DFT results

ordered SrHf0.25Ti0.75O3 in Cmmm, electron carriers by HSE06+SOC => Seebeck coefficient at 600 K (doping 1e+18 per cm³) -588 μV/K, Seebeck coefficient at 600 K (doping 1e+19 per cm³) -390 μV/K, Seebeck coefficient at 600 K (doping 1e+20 per cm³) -194 μV/K, Seebeck coefficient at 600 K (doping 1e+21 per cm³) -77 μV/K
Nb3S6Sn in P6_322, electron carriers by HSE06+SOC => Seebeck coefficient at 600 K (doping 1e+18 per cm³) 23 μV/K, Seebeck coefficient at 600 K (doping 1e+19 per cm³) 23 μV/K, Seebeck coefficient at 600 K (doping 1e+20 per cm³) 24 μV/K, Seebeck coefficient at 600 K (doping 1e+21 per cm³) 29 μV/K
BCoMo in Pnma, electron carriers by HSE06+SOC => Seebeck coefficient at 600 K (doping 1e+18 per cm³) 5 μV/K, Seebeck coefficient at 600 K (doping 1e+19 per cm³) 5 μV/K, Seebeck coefficient at 600 K (doping 1e+20 per cm³) 4 μV/K, Seebeck coefficient at 600 K (doping 1e+21 per cm³) -7 μV/K
Ba2LiSi3 in Fddd, electron carriers by HSE06+SOC => Seebeck coefficient at 600 K (doping 1e+18 per cm³) -116 μV/K, Seebeck coefficient at 600 K (doping 1e+19 per cm³) -251 μV/K, Seebeck coefficient at 600 K (doping 1e+20 per cm³) -273 μV/K, Seebeck coefficient at 600 K (doping 1e+21 per cm³) -109 μV/K